First-principles data

| Crystal | Symmetry | System | Functional | Remark | Result |
|---|---|---|---|---|---|
| Ga3TiS6 | P-31m | - | r2SCAN+rVV10 | the magnetic order is undecided | maximum on-site magnetic moment 0.72 μ_B; saturation magnetic polarisation Js 0.00 T; energy advantage of parallel spin alignment over the best alternative arrangement 0.0 meV per magnetic atom |
| FeCuZn2 | R-3m | - | r²SCAN | - | formation enthalpy 0.00 eV per atom |
| a-Bi0.5Zr0.41Hf0.09O1.75 | - | - | r2SCAN+rVV10 | a learned potential made the glass | mass density ρm 7.556 g/cm3; Young's modulus (Y) 82.0 GPa; mean cationic coordination number ⟨CN⟩ 5.85; avg. bond length 2.201 Å; formation energy E_f -2.58 eV per atom |
| BaP2O6 | P212121 | holes | HSE06 with spin–orbit coupling | The holes are so heavy that they may hop rather than move in bands, which the calculation assumes | peak thermoelectric power factor per relaxation time at 300 K 10 ×10¹⁰ W/(m K² s); peak thermoelectric power factor per relaxation time at 600 K 12 ×10¹⁰ W/(m K² s); peak thermoelectric power factor per relaxation time at 900 K 12 ×10¹⁰ W/(m K² s) |
| Sr2HfPt4Ga3 | P-4m2 | - | r²SCAN | - | DOS at the Fermi level (SOC included) 0.62 per eV per atom |
| Y2HfNbN4 | P2/m | - | r²SCAN | - | 11 component of the elastic stiffness tensor in Voigt notation 420 GPa; 12 component of the elastic stiffness tensor in Voigt notation 120 GPa; 13 component of the elastic stiffness tensor in Voigt notation 135 GPa; 22 component of the elastic stiffness tensor in Voigt notation 429 GPa; 23 component of the elastic stiffness tensor in Voigt notation 139 GPa; 33 component of the elastic stiffness tensor in Voigt notation 437 GPa |
| Ru5Sn7 | I4mm | - | r²SCAN | - | saturation magnetic polarisation Js 0.018 T; electron spin polarisation at εF -6 % |
| PtAu2F8 | P-1 | T = 300 K | r2SCAN+rVV10 | - | κL along a in a single 100 nm grain 1.8 W/(m·K); b-axis lattice thermal conductivity of a single 100 nm grain 1.6 W/(m·K); lattice thermal conductivity along the c axis within a single 100 nm grain 1.6 W/(m·K) |
| Sr2ThH8 | Immm | T = 300 K | r²SCAN | - | lattice thermal conductivity 9.4 W/(m·K); lattice thermal conductivity κl in the absence of isotopic disorder 9.5 W/(m·K); lattice thermal conductivity κL for 100 nm grains 6.4 W/(m·K); phonon thermal diffusivity 5.7 mm²/s; volumetric heat capacity at constant volume 1.66 MJ/(m³ K); Cv-weighted anharmonic phonon linewidth as % of frequency 3.0 |
| K3YTa2O8 | P-3m1 | - | HSE | - | calculated bandgap energy 5.86 eV |
| Sc5SiTe5 | C2/m | - | r2SCAN+rVV10 | - | DOS at the Fermi level (SOC included) 0.27 per eV per atom |
| P63/mmc WSe2(0001) on P-3m1 SnSe2(0001) | - | - | r2SCAN+rVV10 | - | ideal work of adhesion 0.27 J m-2; distance between the closest film and substrate atoms 3.59 Å |
| tetragonal AgInSe2(110)/cubic ZnTe(110) heterostructure | - | - | r2SCAN+rVV10 with HSE06 band edges | not checked against measurements | valence band offset ΔEv (positive if lower in ZnTe) -0.36 eV; conduction band offset ΔEc (positive if lower in ZnTe) -1.51 eV |
| Nb5B6 | Cmmm | T = 600 K | r²SCAN | metallic, and in good metals electrons carry most of the heat; by r2SCAN, their part is 59 W/(m K) at 300 K; the lattice part leaves out scattering by electrons, so may be too high | κL,a 47 W/(m·K); κ_lat (b axis) 27 W/(m·K); lattice part of the thermal conductivity along c 48 W/(m·K) |
| BaMnF4 | Cmc2_1 | - | r2SCAN+U | - | effective hole mass along the crystallographic c axis 43 m_0 |
| TiNbSb | I4/mmm | - | r²SCAN | - | shortest Ti–Sb bond length 2.80 Å; distance between nearest niobium atoms 2.86 Å |